{"formula": "FeO(SO₄)", "sg": "#15", "xc": "r2SCAN+U shifted to the HSE06 gap", "refractive index at 589 nm (nearly perpendicular to the bc plane)": 2.18, "refractive index at 589 nm (along b)": 2.48, "refractive index at 589 nm (at 4° from c)": 3.83}
{"formula": "RbYSnCl₆", "sg": "#149", "case": "tin-119 Mössbauer spectra", "xc": "r2SCAN+rVV10", "isomer shift against CaSnO3 or SnO2 (Sn) [mm/s]": 4.38, "quadrupole splitting (Sn) [mm/s]": -0.13, "field gradient Vzz (Sn) [×10²¹ V/m²]": 1.52, "field gradient's asymmetry (Sn)": 0.00}
{"formula": "Cu₃Sn(001) [Pmmn]/CdGeAs₂(110) [I-42d] contact", "xc": "r2SCAN+rVV10 with HSE06 band edges", "remark": "this method failed a lab check: a barrier's change between two metals on one substrate", "electron barrier [eV]": -0.0132, "hole barrier [eV]": 0.467}
{"formula": "C9H11ClFNPd", "sg": "P-1", "xc": "HSE06", "calculated band gap [eV]": 4.19}